Calculated properties

crystal, symmetry, method, result
orthorhombic Zr2NiN, Cmcm, r2SCAN meta-GGA, states at the Fermi level per eV per atom of its element (Zr 4d) 0.84; states at the Fermi level per eV per atom of its element (Ni 3d) 0.40; states at the Fermi level per eV per atom of its element (N 2p) 0.15
orthorhombic La4GaC, Cmc2_1, r2SCAN meta-GGA, states at the Fermi level per eV per atom of its element (La 5d) 0.73; states at the Fermi level per eV per atom of its element (La 4f) 0.082; states at the Fermi level per eV per atom of its element (Ga 4s) 0.047; states at the Fermi level per eV per atom of its element (Ga 4p) 0.21; states at the Fermi level per eV per atom of its element (C 2p) 0.17
Ba2Cu2Al, Immm, r2SCAN meta-GGA, states at the Fermi level per eV per atom of its element (Ba 5d) 0.92; states at the Fermi level per eV per atom of its element (Cu 3d) 0.11; states at the Fermi level per eV per atom of its element (Al 3p) 1.09
UNTe, P4/nmm, r2SCAN meta-GGA, states at the Fermi level per eV per atom of its element (U 6d) 0.090; states at the Fermi level per eV per atom of its element (U 5f) 1.32; states at the Fermi level per eV per atom of its element (N 2p) 0.018; states at the Fermi level per eV per atom of its element (Te 5s) 0.005; states at the Fermi level per eV per atom of its element (Te 5p) 0.19
monoclinic Sc3Ni2Ge4, C2/m, r2SCAN meta-GGA, states at the Fermi level per eV per atom of its element (Sc 3d) 0.50; states at the Fermi level per eV per atom of its element (Ni 3d) 0.46; states at the Fermi level per eV per atom of its element (Ge 4s) 0.015; states at the Fermi level per eV per atom of its element (Ge 4p) 0.18
orthorhombic La4Ir, Cmce, r2SCAN meta-GGA, states at the Fermi level per eV per atom of its element (La 5d) 0.96; states at the Fermi level per eV per atom of its element (La 4f) 0.10; states at the Fermi level per eV per atom of its element (Ir 5d) 0.15
orthorhombic VNiPt, Pmmn, r2SCAN meta-GGA, states at the Fermi level per eV per atom of its element (V 3d) 1.09; states at the Fermi level per eV per atom of its element (Ni 3d) 0.51; states at the Fermi level per eV per atom of its element (Pt 5d) 0.28
Cr3Si-type V3As, -, r2SCAN meta-GGA, states at the Fermi level per eV per atom of its element (V 3d) 0.51; states at the Fermi level per eV per atom of its element (As 4s) 0.002; states at the Fermi level per eV per atom of its element (As 4p) 0.015
monoclinic Sr3Ca5Mn8O23, Pm, r2SCAN+U, states at the Fermi level per eV per atom of its element (Sr 4d) 0.003; states at the Fermi level per eV per atom of its element (Ca 3d) 0.002; states at the Fermi level per eV per atom of its element (Mn 3d) 0.16; states at the Fermi level per eV per atom of its element (O 2p) 0.033
hexagonal Hf4BiSbAs2, P-6m2, r2SCAN meta-GGA, states at the Fermi level per eV per atom of its element (As 4p) 0.020
tetragonal Pd6ZnSb, P4/mmm, r2SCAN meta-GGA, states at the Fermi level per eV per atom of its element (Pd 4d) 0.66; states at the Fermi level per eV per atom of its element (Zn 3d) 0.008; states at the Fermi level per eV per atom of its element (Sb 5s) 0.028; states at the Fermi level per eV per atom of its element (Sb 5p) 0.32
monoclinic Hf4BCS2, P2/m, r2SCAN meta-GGA, states at the Fermi level per eV per atom of its element (Hf 5d) 0.45; states at the Fermi level per eV per atom of its element (B 2p) 0.11; states at the Fermi level per eV per atom of its element (C 2p) 0.069; states at the Fermi level per eV per atom of its element (S 3p) 0.089